{"formula": "film of Fm-3m Au(110) on Fm-3m PbF2(110)", "xc": "r2SCAN+rVV10", "shortest distance across [Å]": 2.54, "interface dipole [eV]": 1.14}
{"formula": "Pt2MnGa", "sg": "Fm-3m, No. 225", "xc": "WC", "density of states within about 0.2 eV of the Fermi level [states/eV per atom]": 0.513, "mean Fermi velocity [10⁵ m/s]": 6.105, "spin polarisation near the Fermi level [%]": -17.39, "largest spin moment on one atom [μB]": 3.588}
{"formula": "YRhTeO6", "sg": "P312, No. 149", "case": "temperature: 300", "xc": "Boltzmann equation in PET-MAD, on a structure that the potential relaxed and DFT didn't", "share of the lattice thermal conductivity that is tunnelling between modes at 300 K by the Boltzmann equation in a learned potential [%]": 1.42, "share of the heat-carrying phonons' scattering that is by four-phonon collisions at 300 K by the Boltzmann equation in a learned potential [%]": 3.1, "free path beyond which half of the heat is carried at 300 K by the Boltzmann equation in a learned potential [nm]": 47.4, "lattice thermal conductivity along a at 300 K by the Boltzmann equation in a learned potential [W/(m K)]": 14.35, "lattice thermal conductivity along b at 300 K by the Boltzmann equation in a learned potential [W/(m K)]": 14.35, "lattice thermal conductivity along c at 300 K by the Boltzmann equation in a learned potential [W/(m K)]": 9.16}
{"formula": "V4SiTe4S4", "sg": "F-43m, No. 216", "xc": "r2SCAN", "energy above hull [meV/atom]": 69, "cohesive energy [eV/atom]": 4.19, "density [g/cm³]": 4.72, "formation energy with spin-orbit coupling [eV/atom]": -0.778}